DFT results

At the MACE-MPA-0 (machine-learned potential) level, scandium monoantimonide (ScSb) (space group P63/mmc, No. 194) shows a unit cell volume of 206.4 Å³ and a number of formula units Z of 4.

According to r2SCAN, Cu2NiPd3 (space group Cmmm, No. 65) has a unit cell volume of 317.3 Å³, a number of atoms in the cell of 24 and a volume per atom of 13.22 Å³.

According to r2SCAN, GeHoSi (space group Cmcm, No. 63) has a unit cell volume (12 atoms) of 244.7 Å³.

According to r2SCAN, Ga2Ge3TeZr3 (space group Pmmn, No. 59) has a unit cell volume (18 atoms) of 349.9 Å³ and a volume per atom of 19.44 Å³.

According to r2SCAN, FeGa2Pt5 (space group Cmmm, No. 65) has a unit cell volume of 235.0 Å³ and a number of atoms in the cell of 16.

At the PBEsol level, Ga13N2 (space group R-3m, No. 166) shows a unit cell volume (hexagonal axes) of 859.3 Å³ and a number of formula units Z of 3.

According to r2SCAN, As2CoGe (space group Cmce, No. 64) has a unit cell volume (32 atoms) of 505.9 Å³.

According to r2SCAN, YAu2Zn3 (space group P6/mmm) has a unit cell volume (6 atoms) of 107.3 Å³ and a volume per atom of 17.88 Å³.

According to PBEsol, Be4O3Te (space group P-43m, No. 215) has a unit cell volume (Z = 1) of 81.96 Å³.

According to PBEsol+D3(BJ)-ATM, yttrium orthoniobate (YNbO4) (space group F-43m, No. 216) has a unit cell volume (24 atoms) of 757.9 Å³.

According to PBEsol, AlBi2FeO6 (space group Fm-3m, No. 225) has a unit cell volume (Z = 4) of 424.5 Å³ and a volume per atom of 10.61 Å³.

At the PET-OMat-S+D3(BJ) (machine-learned potential) level, ilmenite-type ZnSnO3 (space group R-3) shows a unit cell volume (hexagonal axes, Z = 6) of 350.1 Å³.

At the r2SCAN+U level, F6FeNiZn (space group P42nm, No. 102) shows a unit cell volume (Z = 2) of 209.3 Å³.

According to r2SCAN, Al2Au2Sr (space group P4/nmm, No. 129) has a unit cell volume (Z = 2) of 212.3 Å³.

At the r2SCAN level, NSnTi2 (space group Cmcm, No. 63) shows a unit cell volume (16 atoms) of 259.0 Å³ and a volume per atom of 16.19 Å³.

According to HSE06, CoF5Li3 (space group P3, No. 143) has a unit cell volume (27 atoms) of 258.9 Å³.

According to SevenNet-l3i5+D3(BJ) (machine-learned potential), GeO8PbSi2 (space group C2, No. 5) has a unit cell volume of 357.1 Å³ and a number of formula units Z of 2.

According to r2SCAN, RbRhS2 (space group R-3m, No. 166) has a unit cell volume (hexagonal axes) of 253.0 Å³ and a number of atoms in the cell of 12.

At the PBE level, BiNaSe2 (space group Fd-3m, No. 227) shows a unit cell volume (64 atoms) of 1758 Å³.

At the r2SCAN level, Au5Cr (space group Cmmm, No. 65) shows a unit cell volume of 207.1 Å³ and a number of formula units Z of 2.

At the r2SCAN level, F6Li2O3Ta2 (space group P3121, No. 152) shows a unit cell volume of 569.8 Å³ and a number of formula units Z of 3.

At the MS2 level, Ti4AuInC2 (space group P-6m2) shows a unit cell volume (Z = 1) of 114.2 Å³.

At the optB86b-vdW level, orthorhombic InS (space group Pnnm) shows a unit cell volume of 188.5 Å³, a number of formula units Z of 4 and a volume per atom of 23.56 Å³.

According to r2SCAN, LaAu11Ga (space group C2/m) has a unit cell volume of 496.9 Å³ and a number of atoms in the cell of 26.

According to HSE06, PbSbY2Zr2 (space group Imma, No. 74) has a unit cell volume of 625.3 Å³ and a number of atoms in the cell of 24.

According to r2SCAN, H2Ta2W (space group I4/mmm, No. 139) has a unit cell volume of 115.0 Å³, a number of atoms in the cell of 10 and a volume per atom of 11.50 Å³.

According to MACE-MPA-0 (machine-learned potential), TiZrZn2 (space group Fm-3m) has a unit cell volume of 273.4 Å³ and a number of formula units Z of 4.

According to rigid-ion Morse (force field), anatase-type SnO2 (space group I41/amd) has a unit cell volume of 158.7 Å³, a number of atoms in the cell of 12 and a volume per atom of 13.23 Å³.

At the r2SCAN+rVV10 level, CoPSe3 (space group R-3, No. 148) shows a unit cell volume (hexagonal axes, 30 atoms) of 602.6 Å³.

According to r2SCAN, arsenic(V) fluoride (AsF5) (space group P63/mmc, No. 194) has a unit cell volume of 177.0 Å³, a number of atoms in the cell of 12 and a volume per atom of 14.75 Å³.

At the HSE06 level, GaPt2Zr (space group P42/mmc, No. 131) shows a unit cell volume of 265.5 Å³ and a number of formula units Z of 4.

At the HSE06 level, Ru4Ti3W (space group Pmmm, No. 47) shows a unit cell volume (Z = 1) of 114.7 Å³ and a volume per atom of 14.34 Å³.